Sc3Au2In3 (space group P-62m) | r2SCAN | bulk modulus B: 90 GPa
orthorhombic Ru6Zr5Y (space group Cmmm) | r2SCAN | stiffness coefficient c44: 64.0 GPa | stiffness coefficient c55: 64.3 GPa | stiffness coefficient c66: 119 GPa
cubic AuScSr2O6 (space group Fm-3m) | MACE-MPA-0 (machine-learned potential) | average volume per atom: 13.4 A^3/atom
CaSnO3 (010) [Pnma]/SrTiO3 (100) [Pm-3m] stack | r2SCAN+rVV10 with HSE06 band edges (remark: this method missed its lab check) | barrier height for holes going from the film to the substrate: -0.66 eV | barrier height for electrons going from the substrate to the film: 0.22 eV